At the EAM (force field) level, B2 NiAl (Pm-3m) shows a volume of the unit cell (2 atoms) of 26.68 Å³.